USn (P4/mmm)
functional: PBEsol+SOC
remark: another spin order may be lower
net moment per formula unit: 1.82 μB

Y3Co2Ni (P4/mmm)
functional: DFT-PBEsol
net moment per formula unit: 0.86 μB

MnCoAsF (R-3m)
functional: r2SCAN+rVV10
remark: the magnetic order is undecided
net moment per formula unit: 5.0 μB

La2Pt4Ge3P (P4mm)
functional: DFT-r2SCAN
net moment per formula unit: 0.00 μB